We ran r²SCAN on PdZnZr6 in Pm-3 and found that its ε″ (interband, 0.5 eV) is 75, its ε″ (interband, 0.75 eV) is 51, its ε″ (interband, 1 eV) is 46, its ε″ (interband, 1.25 eV) is 43, its ε″ (interband, 1.5 eV) is 43 and its ε″ (interband, 2 eV) is 25.

We ran r²SCAN on antiperovskite Mn3PtN in Pm-3m and found that its ε″ (interband, 3 eV) is 15 and its ε″ (interband, 5 eV) is 8.7.

We ran r²SCAN on O6Pd3Sr in Cmmm and found that its ε″ (interband, 0.5 eV) is 0.84, its ε″ (interband, 0.75 eV) is 2.0, its ε″ (interband, 1 eV) is 5.6, its ε″ (interband, 1.25 eV) is 11, its ε″ (interband, 1.5 eV) is 11 and its ε″ (interband, 2 eV) is 11.

When ScMgPdAg in F-43m is calculated with r²SCAN, the ε″ (interband, 3 eV) is 7.2 and the ε″ (interband, 5 eV) is 6.7.

We ran r²SCAN on Ba3P2Rh7 in R-3m and found that its ε″ (interband, 3 eV) is 12 and its ε″ (interband, 5 eV) is 6.6.

We ran r²SCAN on P2Pt6Sr in Pa-3 and found that its ε″ (interband, 3 eV) is 13 and its ε″ (interband, 5 eV) is 6.9.

We ran r²SCAN on NSc3Sn in Pm-3m and found that its ε″ (interband, 3 eV) is 10 and its ε″ (interband, 5 eV) is 8.5.

We ran r2SCAN+rVV10 on BiSbSnZn in R3m and found that its ε″ (interband, 3 eV) is 20 and its ε″ (interband, 5 eV) is 7.3.

We ran r²SCAN on Ba2Ga3Sn4Zn in P-4m2 and found that its ε″ (interband, 3 eV) is 18 and its ε″ (interband, 5 eV) is 5.1.

When GeSe4Si3Y8 in R-3m is calculated with r²SCAN, the ε″ (interband, 0.5 eV) is 14, the ε″ (interband, 0.75 eV) is 13, the ε″ (interband, 1 eV) is 13, the ε″ (interband, 1.25 eV) is 13, the ε″ (interband, 1.5 eV) is 13 and the ε″ (interband, 2 eV) is 9.9.

We ran r²SCAN on GdTl in P4/mmm and found that its ε″ (interband, 0.5 eV) is 40, its ε″ (interband, 0.75 eV) is 36, its ε″ (interband, 1 eV) is 29, its ε″ (interband, 1.25 eV) is 19, its ε″ (interband, 1.5 eV) is 19 and its ε″ (interband, 2 eV) is 20.

When N3NiTi6 in P21/m is calculated with r²SCAN, the ε″ (interband, 0.5 eV) is 61, the ε″ (interband, 0.75 eV) is 50, the ε″ (interband, 1 eV) is 41, the ε″ (interband, 1.25 eV) is 30, the ε″ (interband, 1.5 eV) is 24 and the ε″ (interband, 2 eV) is 20.

We ran r²SCAN on Ca2AgZn6 in Fm-3m and found that its ε″ (interband, 3 eV) is 4.7 and its ε″ (interband, 5 eV) is 5.1.

We ran r²SCAN on SSbSc2 in Pnma and found that its ε″ (interband, 0.5 eV) is 27, its ε″ (interband, 0.75 eV) is 20, its ε″ (interband, 1 eV) is 15, its ε″ (interband, 1.25 eV) is 13, its ε″ (interband, 1.5 eV) is 11 and its ε″ (interband, 2 eV) is 8.1.

We ran r²SCAN on Al6BaCu in P4/mmm and found that its ε″ (interband, 0.5 eV) is 48, its ε″ (interband, 0.75 eV) is 40, its ε″ (interband, 1 eV) is 22, its ε″ (interband, 1.25 eV) is 23, its ε″ (interband, 1.5 eV) is 23 and its ε″ (interband, 2 eV) is 28.

When TbAgAs2 in Pnma is calculated with r²SCAN, the ε″ (interband, 3 eV) is 13 and the ε″ (interband, 5 eV) is 9.0.

We ran r²SCAN on AlInLa in Immm and found that its ε″ (interband, 0.5 eV) is 13, its ε″ (interband, 0.75 eV) is 9.8, its ε″ (interband, 1 eV) is 14, its ε″ (interband, 1.25 eV) is 22, its ε″ (interband, 1.5 eV) is 24 and its ε″ (interband, 2 eV) is 15.

When SrRhBi in Pnma is calculated with r2SCAN+rVV10, the ε″ (interband, 3 eV) is 10 and the ε″ (interband, 5 eV) is 7.0.

When Ca8Ag2Bi in C2/m is calculated with r²SCAN, the ε″ (interband, 0.5 eV) is 62, the ε″ (interband, 0.75 eV) is 44, the ε″ (interband, 1 eV) is 30, the ε″ (interband, 1.25 eV) is 23, the ε″ (interband, 1.5 eV) is 16 and the ε″ (interband, 2 eV) is 8.2.

When Ca3NiIn3Sn2 in P-62m is calculated with r²SCAN, the ε″ (interband, 3 eV) is 13 and the ε″ (interband, 5 eV) is 4.8.

When Ba2MgPd4Sn3 in P-4m2 is calculated with r²SCAN, the ε″ (interband, 0.5 eV) is 74, the ε″ (interband, 0.75 eV) is 41, the ε″ (interband, 1 eV) is 25, the ε″ (interband, 1.25 eV) is 21, the ε″ (interband, 1.5 eV) is 18 and the ε″ (interband, 2 eV) is 11.

When Zr6PdIn in I4/mmm is calculated with r²SCAN, the ε″ (interband, 0.5 eV) is 95, the ε″ (interband, 0.75 eV) is 61, the ε″ (interband, 1 eV) is 49, the ε″ (interband, 1.25 eV) is 37, the ε″ (interband, 1.5 eV) is 29 and the ε″ (interband, 2 eV) is 24.

When MoNiGa in Imma is calculated with r²SCAN, the ε″ (interband, 3 eV) is 16 and the ε″ (interband, 5 eV) is 8.0.

When NdIr2Ge2 in P4/nmm is calculated with r²SCAN, the ε″ (interband, 3 eV) is 11 and the ε″ (interband, 5 eV) is 8.8.